Computed values

## CrTiCN (Pmmm, No. 47)
MACE-MPA-0 (machine-learned potential) results
unit cell volume: 35.76 Å³
number of atoms in the cell: 4

## LiAgGa2Se4 (I-4)
r²SCAN+D3(BJ) results
unit cell volume (16 atoms): 378.2 Å³

## MgHg$_2$Se$_3$ (Imm2, No. 44)
r²SCAN+rVV10 results
unit cell volume: 335.3 Å³
number of formula units Z: 2

## CoRuAlSi (P4/nmm, No. 129)
r2SCAN results
unit cell volume: 94.24 Å³
number of formula units Z: 2
volume per atom: 11.78 Å³

## Li$_2$CuAt$_3$ (Cc, No. 9)
r²SCAN+rVV10 results
unit cell volume (24 atoms): 798.5 Å³

## hcp platinum
GFN1-xTB (tight binding) results
remark: doubtful: it relaxed to a cell whose proportions differ from the given one's by over 8%
unit cell volume: 35.35 Å³
number of atoms in the cell: 2
volume per atom: 17.68 Å³

## La$_3$Ru$_2$Al$_3$ (C2/m, No. 12)
PET-OMat-S (machine-learned potential) results
unit cell volume (Z = 2): 383.2 Å³

## TiTaWAg (P4mm, No. 99)
r2SCAN results
unit cell volume (4 atoms): 67.67 Å³

## Mg$_3$GeC$_2$N$_6$ (C2/m, No. 12)
PET-OMAD-S (machine-learned potential) results
unit cell volume (24 atoms): 281.6 Å³
volume per atom: 11.73 Å³

## PdPtNi2GeSi (P4mm)
MACE-MPA-0 (machine-learned potential) results
unit cell volume: 80.38 Å³
number of atoms in the cell: 6
volume per atom: 13.40 Å³

## Pb2TiTaO6 (P4/mmm)
PBE results
unit cell volume: 131.5 Å³
number of atoms in the cell: 10
volume per atom: 13.15 Å³

## HgAlSbTe (Pmm2, No. 25)
r²SCANh results
unit cell volume (8 atoms): 257.5 Å³
volume per atom: 32.19 Å³

## Sr2HfPbO6 (Fm-3m)
MACE-MPA-0 (machine-learned potential) results
unit cell volume (40 atoms): 594.6 Å³

## SrCa$_2$CdO$_4$ (R$\bar{3}$m, No. 166)
r2SCAN results
unit cell volume (hexagonal axes): 343.9 Å³
number of formula units Z: 3

## CsCuO (Cmce, No. 64)
r²SCAN+U results
unit cell volume: 1165 Å³
number of atoms in the cell: 48
volume per atom: 24.27 Å³

## CoAgCu$_2$Al$_6$ (P3m1, No. 156)
PET-OMat-S (machine-learned potential) results
unit cell volume (10 atoms): 152.7 Å³
volume per atom: 15.27 Å³

## NaLi$_2$Sb (Fm$\bar{3}$m, No. 225)
SevenNet-l3i5 (machine-learned potential) results
unit cell volume: 320.3 Å³
number of atoms in the cell: 16

## WMoS$_4$ (P$\bar{3}$m1, No. 164)
GFN1-xTB (tight binding) results
remark: doubtful: it relaxed to a cell whose proportions differ from the given one's by over 8%
unit cell volume: 207.5 Å³
number of formula units Z: 2

## LiNbRhTl (F-43m)
r2SCAN results
unit cell volume (Z = 4): 256.8 Å³

## LuI2 (Fm-3m)
PET-OMAD-S (machine-learned potential) results
unit cell volume (Z = 4): 400.3 Å³
volume per atom: 33.36 Å³

## disodium molybdate (Fd$\bar{3}$m, No. 227)
vdW-DF-cx results
unit cell volume (56 atoms): 765.0 Å³
volume per atom: 13.66 Å³

## Ti5RhZn4 (P4/mmm)
r2SCAN results
unit cell volume (10 atoms): 151.2 Å³

## InSbF6 (C2/m)
r2SCAN results
unit cell volume (Z = 2): 287.2 Å³

## LaPt$_2$CuGa$_2$ (Cmmm, No. 65)
r2SCAN results
unit cell volume: 212.9 Å³
number of atoms in the cell: 12

## Mn$_5$B$_2$ (C2/c, No. 15)
r2SCAN results
remark: doubtful
unit cell volume (Z = 4): 312.2 Å³

## ScAgF$_4$ (P4/mmm, No. 123)
PBEsol results
unit cell volume: 75.09 Å³
number of atoms in the cell: 6

## HfPdSi (Pnma, No. 62)
PBEsol results
unit cell volume (Z = 4): 188.8 Å³
volume per atom: 15.73 Å³

## ilmenite-type MgGeO3 (R-3)
PBE results
unit cell volume (hexagonal axes, 30 atoms): 303.1 Å³
volume per atom: 10.10 Å³

## Li3CrH6 (C2/m)
GAM results
unit cell volume: 179.4 Å³
number of atoms in the cell: 20
volume per atom: 8.968 Å³

## Sc2TaNbAg4 (Pmm2)
PBEsol results
unit cell volume: 141.5 Å³
number of atoms in the cell: 8

## CoAu (P4/mmm, No. 123)
TPSS results
unit cell volume: 28.69 Å³
number of formula units Z: 1

## ThSbTe (P4/nmm, No. 129)
r2SCAN results
unit cell volume: 181.6 Å³
number of formula units Z: 2